Calculations on Cu₈Rh in I4/mmm with DFT-r2SCAN yield a plasma frequency of 5.9 eV, an rms Fermi velocity of 0.63 ×10⁶ m/s, an electron–phonon coupling-weighted log-average phonon energy ħω_log of 17 meV, an α²F(ω)/ω-weighted RMS phonon energy of 20 meV, an electron-phonon coupling constant λ times mean square phonon energy of 53 meV² and a λ-weighted median phonon energy of 18 meV. With DFT-r2SCAN, we obtain for C15 Pd₂Sr a plasma frequency of 2.9 eV, an rms Fermi velocity of 0.47 ×10⁶ m/s, a N(EF) for both spins of 0.29 per eV per atom, an electron-phonon coupling strength of 0.14, a transport electron-phonon coupling constant of 0.13 and a phonon energy at 50% of the integrated transport EPC strength λtr of 11 meV. With DFT-r2SCAN, we obtain for PdCa₂Ge₃ in P6/mmm a plasma frequency of 3.4 eV, an rms Fermi velocity of 0.67 ×10⁶ m/s, an electron–phonon coupling-weighted log-average phonon energy ħω_log of 14 meV, an α²F(ω)/ω-weighted RMS phonon energy of 17 meV, an electron-phonon coupling constant λ times mean square phonon energy of 80 meV² and a λ-weighted median phonon energy of 11 meV. Calculations on MgB in R-3m with DFT-r2SCAN yield a plasma frequency of 5.8 eV, an rms Fermi velocity of 0.83 ×10⁶ m/s, an electron–phonon coupling-weighted log-average phonon energy ħω_log of 56 meV, an α²F(ω)/ω-weighted RMS phonon energy of 68 meV, an electron-phonon coupling constant λ times mean square phonon energy of 1800 meV² and a λ-weighted median phonon energy of 70 meV. Calculations on Al₂Fe₃Si₄ in Cmcm with DFT-r2SCAN yield a plasma frequency along the a axis of 5.3 eV, a plasma frequency along the b axis of 1.0 eV and a plasma energy along the c axis of 1.0 eV. Calculations on Y3MgN in Pm-3m with DFT-r2SCAN yield a plasma frequency of 1.7 eV, an rms Fermi velocity of 0.21 ×10⁶ m/s, a N(EF) for both spins of 0.59 per eV per atom, an electron-phonon coupling strength of 0.32, a transport electron-phonon coupling constant of 0.40 and a phonon energy at 50% of the integrated transport EPC strength λtr of 8.1 meV. With DFT-r2SCAN, we obtain for SnPtBa in P2₁3 a plasma frequency of 2.2 eV, an rms Fermi velocity of 0.54 ×10⁶ m/s, a N(EF) for both spins of 0.20 per eV per atom, an electron-phonon coupling strength of 0.18, a transport electron-phonon coupling constant of 0.17 and a phonon energy at 50% of the integrated transport EPC strength λtr of 8.6 meV. Calculations on Ga₂Ti in I4₁/amd with DFT-r2SCAN yield a plasma frequency of 3.5 eV, an rms Fermi velocity of 0.49 ×10⁶ m/s, an electron–phonon coupling-weighted log-average phonon energy ħω_log of 21 meV, an α²F(ω)/ω-weighted RMS phonon energy of 24 meV, an electron-phonon coupling constant λ times mean square phonon energy of 130 meV² and a λ-weighted median phonon energy of 21 meV. With DFT-r2SCAN, we obtain for In₂Ni₃S₂ shandite a plasma frequency of 3.2 eV, an rms Fermi velocity of 0.40 ×10⁶ m/s, a N(EF) for both spins of 0.40 per eV per atom, an electron-phonon coupling strength of 0.25, a transport electron-phonon coupling constant of 0.25 and a phonon energy at 50% of the integrated transport EPC strength λtr of 16 meV. Calculations on Al₃Ni₂Lu in P6/mmm with DFT-r2SCAN yield a plasma frequency along the a axis of 3.9 eV and a plasma energy along the c axis of 5.0 eV. With PBEsol with spin–orbit coupling, we obtain for C14 Laves phase Re₂Zr a plasma frequency of 3.3 eV, an rms Fermi velocity of 0.27 ×10⁶ m/s, an electron–phonon coupling-weighted log-average phonon energy ħω_log of 15 meV, an α²F(ω)/ω-weighted RMS phonon energy of 17 meV, an electron-phonon coupling constant λ times mean square phonon energy of 240 meV² and a λ-weighted median phonon energy of 15 meV. With DFT-r2SCAN, we obtain for RhSmGe in Pnma a plasma frequency of 3.0 eV, an rms Fermi velocity of 0.37 ×10⁶ m/s, an electron–phonon coupling-weighted log-average phonon energy ħω_log of 11 meV, an α²F(ω)/ω-weighted RMS phonon energy of 14 meV, an electron-phonon coupling constant λ times mean square phonon energy of 100 meV² and a λ-weighted median phonon energy of 12 meV. Calculations on Ag₂Pd in C2/m with DFT-r2SCAN yield a plasma frequency of 6.7 eV, an rms Fermi velocity of 1.00 ×10⁶ m/s, an electron–phonon coupling-weighted log-average phonon energy ħω_log of 14 meV, an α²F(ω)/ω-weighted RMS phonon energy of 16 meV, an electron-phonon coupling constant λ times mean square phonon energy of 21 meV² and a λ-weighted median phonon energy of 15 meV. With DFT-r2SCAN, we obtain for YB12 in Fm-3m a plasma frequency of 5.4 eV, an rms Fermi velocity of 1.09 ×10⁶ m/s, an electron–phonon coupling-weighted log-average phonon energy ħω_log of 45 meV, an α²F(ω)/ω-weighted RMS phonon energy of 63 meV, an electron-phonon coupling constant λ times mean square phonon energy of 1100 meV² and a λ-weighted median phonon energy of 43 meV. Calculations on Pr4C2Cl5 in Immm with DFT-r2SCAN yield a plasma frequency of 2.0 eV, an rms Fermi velocity of 0.41 ×10⁶ m/s, a N(EF) for both spins of 0.21 per eV per atom, an electron-phonon coupling strength of 0.42, a transport electron-phonon coupling constant of 0.62 and a phonon energy at 50% of the integrated transport EPC strength λtr of 8.1 meV. With DFT-r2SCAN, we obtain for Nb5Ge3 in I4/mcm a plasma frequency of 3.7 eV, an rms Fermi velocity of 0.46 ×10⁶ m/s, a N(EF) for both spins of 0.42 per eV per atom, an electron-phonon coupling strength of 0.43, a transport electron-phonon coupling constant of 0.42 and a phonon energy at 50% of the integrated transport EPC strength λtr of 19 meV.